Simulation summary

MgPd2Sb in Fm-3m; PBEsol + SOC; highest phonon energy: 31 meV
Zr3GeO8 in I-42m, no. 121, p-type transport; PBEsol on HSE06 bands + SOC (remark: The power factor isn't converged with the carriers' mesh of wavevectors); highest phonon energy: 99 meV
Ca3Rh8B6 in Fmmm, no. 69; r²SCAN; highest phonon energy: 88 meV